Compound, Symmetry, Case, Theory, Result
La5 Sc3, Cmmm, -, r2SCAN meta-GGA, bulk modulus B 32 GPa
TbCo2Ge2, I4/mmm, -, r2SCAN meta-GGA, ε_2 at 0.5 eV excluding the intraband (Drude) term 56; ε_2 at 0.75 eV excluding the intraband (Drude) term 29; ε_2 at 1 eV excluding the intraband (Drude) term 22; ε_2 at 1.25 eV excluding the intraband (Drude) term 18; ε_2 at 1.5 eV excluding the intraband (Drude) term 13; ε_2 at 2 eV excluding the intraband (Drude) term 13
Nb3 O6 Ti1, R-3, p-type transport, HSE06+SOC, thermopower at 600 K for a doping level of 1e+18 cm⁻³ 730 uV/K; thermopower at 600 K for a doping level of 1e+19 cm⁻³ 532 uV/K; thermopower at 600 K for a doping level of 1e+20 cm⁻³ 334 uV/K; thermopower at 600 K for a doping level of 1e+21 cm⁻³ 138 uV/K
Fe5 Pt1, P-1, -, GGA-PBEsol, crystallographic density D_x 10.92 g/cm3; mean NN distance 2.452 Å; average distance between Pt and its 12 nearest neighbours 2.660 Å